First-principles data

When monolayer SnSe2 stacked on monolayer HfNBr is calculated with HSE06 with r2SCAN's spin-orbit shift, the calculated lower sheet's gap is 2.972 eV and the calculated upper sheet's gap is 1.452 eV.